| compound | space group | system | theory | remark | result |
|---|---|---|---|---|---|
| cubic TlHg2UBr6 | Fm-3m, cubic | - | r²SCAN+U | - | net magnetization 0.0 Bohr magnetons per atom |
| In7GaP8 | F-43m | - | r²SCAN+rVV10 | - | enthalpy of formation -0.4 eV per atom |
| triclinic C12H40As2Mn3N8S8 | P-1, triclinic | - | r²SCAN+rVV10 | - | C11 33.7 GPa; C12 5.8 GPa; C13 12.9 GPa; C22 17.0 GPa; C23 13.1 GPa; C33 19.7 GPa |
| monoclinic Mn3FeP4 | Pm, monoclinic | - | r²SCAN | - | Mn 3d partial density of states at the Fermi level per eV per Mn atom 0.60; Fe 3d partial density of states at the Fermi level per eV per Fe atom 0.53; P 3p partial density of states at the Fermi level per eV per P atom 0.089 |
| (0001) trigonal Li4Ag9Te2 surface | P-3, trigonal | - | r²SCAN | - | work function 4.0 eV |
| trigonal BaNiCuSi | P-3m1, trigonal | - | r²SCAN | - | unscreened plasma frequency 4.39 eV; rms electron group velocity at E_F 6.21 ×10⁵ m/s; ρ·λ 17.3 ×10⁻¹⁶ Ω m²; minimum plasma frequency 1.50 eV; largest intraband plasma frequency 5.27 eV; resistivity scaling figure of merit ρλ for the best axis 12.3 ×10⁻¹⁶ Ω m² |
| cubic YReNi4 | F-43m, cubic | constrained to the YMnNi4 lattice | PBEsol+DMFT | - | maximum PM-phase persistent d-shell moment 0.176 μB; largest unscreened (instantaneous) d-shell local moment 1.057 μB; mass enhancement factor 1.406 |
| monoclinic AsO2 | P2_1/m, monoclinic | - | HSE | - | calculated band-gap energy 5.0 eV |
| amorphous C64Si17H14N5 (density 2.744 g/cm³) | - | - | r²SCAN+rVV10 | a learned potential made the glass; the glass is under strong stress; this method failed its lab check; its conductivities tend to be low | Allen-Feldman thermal conductivity at 100 K 0.431 W/(m·K); Allen-Feldman thermal conductivity at 150 K 0.726 W/(m·K); Allen-Feldman thermal conductivity at 200 K 0.973 W/(m·K); Allen-Feldman thermal conductivity at 250 K 1.17 W/(m·K); Allen-Feldman thermal conductivity at 400 K 1.54 W/(m·K); Allen-Feldman thermal conductivity at 500 K 1.68 W/(m·K) |
| orthorhombic PtAu | Pmma, orthorhombic | - | N12 | - | lowest ω_opt(Γ) (< 0 if imaginary) 54.31 cm⁻¹ |
| trigonal MnNi2O6 | P-31m, trigonal | - | B3LYP | - | net magnetization 0.3 Bohr magnetons per atom |
| hexagonal SmPtP | P-6m2, hexagonal | - | r²SCAN | - | ρλ along the worst axis 20.6 ×10⁻¹⁶ Ω m² |
| orthorhombic Bi2OSe2 | Cmc2_1, orthorhombic | n-type carriers | HSE06 with spin–orbit coupling | - | (PF/τ)_max (300 K, abs(S) ≥ 100 μV/K) 1.9 ×10¹⁰ W/(m K² s); (PF/τ)_max (600 K, abs(S) ≥ 100 μV/K) 5.4 ×10¹⁰ W/(m K² s); (PF/τ)_max (900 K, abs(S) ≥ 100 μV/K) 24 ×10¹⁰ W/(m K² s) |
| BaFe2GeSe6 | P4/mbm | - | r²SCAN | - | calculated density 4.40 g/cc; E_compound − E_competing phases 228 meV per atom; cohesive energy of the solid 3.63 eV per atom |
| NbMoCr2N2 | P4mm | - | SevenNet-l3i5 (machine-learned potential) | - | isotropic shear modulus μ (Hill approximation) 60.79 GPa; E_Hill 164.7 GPa; elastic modulus C11 305.5 GPa; elastic modulus C12 217.3 GPa; elastic modulus C13 121.3 GPa; elastic modulus C33 227.4 GPa |
| monoclinic K3Sc2UTe6 | C2/m, monoclinic | - | r²SCAN+rVV10 shifted to the HSE06 gap | - | calculated energy difference ΔE (absorption onset minus band gap) 0.03 eV; direct absorption onset at α = 10 μm⁻¹ 1.49 eV; direct optical absorption coefficient α at λ = 589 nm 2.2 per μm; ideal PCE at 0.5 μm absorber thickness (direct transitions only) 27.3 % |